Computed values

1. ordered K0.5Li0.5BeSb [No. 164]: DFT-PBEsol elastic constant C13 13.72 GPa, elastic constant C33 52.90 GPa, elastic constant C44 15.05 GPa, Poisson's ratio (Hill average) 0.239, longitudinal speed of sound in a polycrystal 4.207 km/s, transverse speed of sound in a polycrystal 2.463 km/s
2. Ta-Ir-Al compound Ta2IrAl5 [No. 12]: optB88-vdW (remark: doubtful: it includes the strain energy of another functional's geometry) formation energy -0.26 eV/atom